Calculated properties

crystal & space group & case & functional & remark & result \\
\hline
interface of Ga0.8125In0.1875Sb with Al0.75In0.25Sb on a (001) Al0.75In0.25Sb substrate & - & - & HSE06 with spin–orbit coupling & - & barrier height for electrons going from Ga0.8125In0.1875Sb to Al0.75In0.25Sb 0.807 eV; barrier height for holes going from Ga0.8125In0.1875Sb to Al0.75In0.25Sb 0.379 eV; calculated bandgap of Ga0.8125In0.1875Sb 0.232 eV; calculated bandgap of Al0.75In0.25Sb 1.42 eV \\
Br6 Ga1 Hf1 Tl1 & P$\bar{3}$1c, No. 163 & - & r2SCAN+rVV10 & - & mean Bader effective charge Q$_B$ of Tl 0.73 e; mean Bader effective charge Q$_B$ of Ga 0.71 e; mean Bader effective charge Q$_B$ of Hf 2.30 e; mean Bader effective charge Q$_B$ of Br -0.62 e \\
W2CrMn5B2 & P4/mbm & - & DFT-r2SCAN & - & tungsten 5d occupation number per atom 5.0; DOS-weighted average of E − E$_F$ over occupied W 5d states -3.00 eV; chromium 3d occupation number per atom 5.1; DOS-weighted average of E − E$_F$ over occupied Cr 3d states -2.68 eV; manganese 3d occupation number per atom 5.8; DOS-weighted average of E − E$_F$ over occupied Mn 3d states -2.58 eV \\
TaNbNi4Al6 & I4/mmm & - & PET-OMat-S (machine-learned potential) & - & min. optical phonon freq. at Γ (imag. as negative) 109.8 cm⁻¹ \\
La4 O7 S3 Si2 & I4$_1$/amd, No. 141 & vanadium-on-La substitution, site multiplicity 16, Wyckoff letter h, frac. coords 0 0.01 0.34 & r2SCAN with HSE06 band edges & further charges may be stable & unpaired electron count at charge +1 1; unpaired electron count at charge 0 2; unpaired electron count at charge -1 3; unpaired electron count at charge -3 5 \\
ThNF & R-3m & at 600 K & DFT-r2SCAN & - & phonon thermal conductivity along the a axis 5.0 W/m-K; κ$_L$ along b 5.0 W/m-K; κ$_L$,c 2.4 W/m-K \\
In3 O6 V1 & R$\bar{3}$, No. 148 & - & r2SCAN+U & - & crystallographic density D$_x$ 6.58 g/cm3; E$_{hull}$ (compound itself excluded from the hull) 31 meV atom⁻¹ \\
RhGa3 & P42/mnm & holes & HSE06 with spin–orbit coupling & - & thermoelectric power (TEP) at 600 K with doping of 1e+18 per cubic centimetre 4 μV K⁻¹; thermoelectric power (TEP) at 600 K with doping of 1e+19 per cubic centimetre 5 μV K⁻¹; thermoelectric power (TEP) at 600 K with doping of 1e+20 per cubic centimetre 7 μV K⁻¹; thermoelectric power (TEP) at 600 K with doping of 1e+21 per cubic centimetre 15 μV K⁻¹ \\